Computed values

| compound | symmetry | case | functional | result |
|---|---|---|---|---|
| CdS | P63mc, no. 186 | hole-type charge carriers | HSE06+SOC | maximum power factor per unit relaxation time (PF/τ) at 300 K 9.8 ×10¹⁰ W/(m K² s); maximum power factor per unit relaxation time (PF/τ) at 600 K 26 ×10¹⁰ W/(m K² s); maximum power factor per unit relaxation time (PF/τ) at 900 K 45 ×10¹⁰ W/(m K² s) |
| O8PbSe2U | Pmc21, no. 26 | point defect Nb_{U} | HSE06 | (2+/+) double donor level above the valence band 0.73 eV; (2+/+) double donor level below the conduction band 2.82 eV; (+/−) transition level above the valence band 1.17 eV; (+/−) transition level below the conduction band 2.38 eV |
| CuF4Zn | Cmmm, no. 65 | - | r2SCAN | n-type DOS effective mass 3.9 m0; 300 K effective density of conduction-band states NC 1.9e+20 cm^-3; CB1–CB2 separation within the CBM spin channel 3.57 eV; hole effective mass mh* 5.6 m0; hole density-of-states effective mass 14 m0; 300 K effective density of valence-band states NV 1.3e+21 cm^-3 |
| CuGa3La4 | P4/mmm, no. 123 | - | r2SCAN | formation energy per atom -0.48 eV atom⁻¹ |
| RbK3Np2Se6 | C2/m | 237Np Mössbauer spectrum | r2SCAN+rVV10 | isomer shift at Np nuclei (NpAl2 standard) 1 mm/s |
| GaSm | Cmcm, no. 63 | - | r2SCAN | reflectance at 450 nm 42 %; reflectance at 550 nm 43 %; reflectance at 633 nm 43 %; reflectance at 650 nm 43 % |
| CrNiPt2 | I4/mmm, no. 139 | - | r2SCAN+SOC | μ_orb of Cr (spins ∥ c) 0.032 Bohr magnetons |
| Ag2Si2Y | I4/mmm, no. 139 | - | PBEsol | ρλ figure of merit for basal-plane transport 21.12 10⁻¹⁶ Ω m²; out-of-plane (c-axis) ρλ product 21.32 10⁻¹⁶ Ω m²; Voigt-Reuss-Hill Poisson ratio ν_VRH 0.274; longitudinal sound speed in the polycrystalline material 5.376 km/s; transverse acoustic velocity vT in polycrystalline form 2.999 km/s; Debye temperature ΘD from the average sound velocity 380.3 K |
| La3Sb2As | Immm | 121Sb Mössbauer spectrum | r2SCAN+rVV10 | isomer shift at Sb nuclei (InSb standard) 1.02 mm/s; eQV_zz(Sb) 0.24 mm/s; principal EFG component Vzz at the Sb site -0.54 ×10²¹ V/m²; Sb-site field-gradient asymmetry parameter 0.39 |
| Co3Cr2MoTa6 | Immm, no. 71 | - | PBEsol | theoretical band-gap energy 0.00 eV |
| Cl9NaRb3V2 | C2/m, no. 12 | - | r2SCAN+U+rVV10 | Néel point 31 K; magnetic ordering temperature in the mean-field approximation 109 K; Curie-Weiss temperature θCW 62 K; magnon bandwidth 58 meV |
| BaInSr | I4mm, no. 107 | - | r2SCAN | principal EFG component Vzz at the Ba site -1.39 ×10²¹ V/m²; Ba-site field-gradient asymmetry parameter 0.00; magnitude of CQ(Ba) 7.92 MHz; highest Ba NQR frequency 3.96 MHz; principal EFG component Vzz at the Sr site 2.60 ×10²¹ V/m²; Sr-site field-gradient asymmetry parameter 0.00 |